{"compound": "orthorhombic ZrO2", "space_group": "Pnma, No. 62", "experimental value": "ZrO2 (phase not stated): formation enthalpy -1080 kJ/mol, or -3.731 eV/atom (298 K)", "method": "r²SCAN+rVV10", "E_form [eV atom⁻¹]": -3.77}